At the r2SCAN level, KLaCl4 in P4/mmm, #123 shows a unit cell volume (6 atoms) of 175.0 Å³.

According to PET-OMat-S (machine-learned potential), In4Ga3P6As in R3m, #160 has a unit cell volume (hexagonal axes) of 1028 Å³, a number of formula units Z of 3 and a volume per atom of 24.47 Å³.

According to PET-MAD-S 1.6 (machine-learned potential), SrCu2S2 in I4/mmm, #139 has a conventional cell volume (Z = 2) of 177.9 Å³.

At the LDA level, Ca2GaSn in P4/mmm, #123 shows a cell volume V (4 atoms) of 98.66 Å³ and a volume per atom of 24.67 Å³.